Simulation summary

formula  space group  theory  bulk modulus [GPa]
Mo3Fe8Ir  P3m1  DFT (r2SCAN)  194